With r2SCAN+rVV10, we obtain for In$_{2}$Ag$_{2}$SiSe$_{6}$ [Cc, No. 9] a conventional cell volume of 1128 Å³ and a number of formula units Z of 4. Calculations on GaY$_{2}$Sc$_{2}$N$_{5}$ [R-3m, No. 166] with optB88-vdW yield a unit-cell volume (hexagonal axes) of 373.6 Å³ and a number of atoms in the cell of 30. Calculations on CdBa$_{2}$O$_{2}$S [R3m, No. 160] with r2SCAN yield a unit cell volume (hexagonal axes, Z = 6) of 836.3 Å³. With PET-OMat-S (machine-learned potential), we obtain for BiCdBaNa [P4/nmm, No. 129] a conventional cell volume of 279.5 Å³ and a number of formula units Z of 2. Calculations on Sn$_{4}$Ca$_{2}$Sr [C2/c, No. 15] with r2SCAN yield a unit cell volume (28 atoms) of 856.0 Å³ and a volume per atom of 30.57 Å³. Calculations on HfTi3Zn2 [P-3m1] with MACE-MPA-0 (machine-learned potential) yield a cell volume V of 101.8 Å³ and a number of formula units Z of 1. Calculations on Tc$_{2}$TaLu [P4/mmm, No. 123] with r2SCAN yield a conventional cell volume of 69.28 Å³, a number of atoms in the cell of 4 and a volume per atom of 17.32 Å³. With r2SCAN+rVV10, we obtain for La$_{3}$AsS$_{2}$ [Immm, No. 71] a unit cell volume (Z = 2) of 319.7 Å³. Calculations on Pt5In4Al6 [I4/mmm] with r2SCAN yield a unit-cell volume of 569.4 Å³ and a number of atoms in the cell of 30. Calculations on copper germanate [R-3, No. 148] with r2SCAN+U yield a cell volume V (hexagonal axes) of 1539 Å³ and a number of formula units Z of 18. Calculations on Pt3Bi2Se2 [I213] with r2SCAN yield a conventional cell volume (28 atoms) of 637.8 Å³ and a volume per atom of 22.78 Å³. With r2SCAN, we obtain for Zn$_{2}$MgO$_{3}$ [I-4m2, No. 119] a conventional cell volume (Z = 2) of 142.0 Å³ and a volume per atom of 11.84 Å³. With HSE06+D3, we obtain for GaBiSe$_{3}$ [Pm, No. 6] a conventional cell volume (10 atoms) of 270.7 Å³. Calculations on VKTeO$_{6}$ [Pnma, No. 62] with r2SCAN+rVV10 yield a volume of the unit cell (36 atoms) of 493.9 Å³. Calculations on CrN2 [P63/mmc] with r2SCAN yield a conventional cell volume of 46.68 Å³ and a number of formula units Z of 2. With r2SCAN+U, we obtain for MoPdO$_{4}$ [Cmmm, No. 65] a cell volume of 133.3 Å³ and a number of atoms in the cell of 12.